DFT results

cobalt tin sulfide (Co$_{4}$SnS$_{8}$) [F$\bar{4}$3m, cubic]
functional: r²SCAN
unit cell volume (52 atoms): 924.6 Å³
volume per atom: 17.78 Å³